Computed values

crystal, space group, method, Reuss bulk modulus at 300 K by PBEsol [GPa]
Al16Ru7Zr6, "Fm-3m, cubic", "PBEsol, Reuss's bound at 300 K", 149.2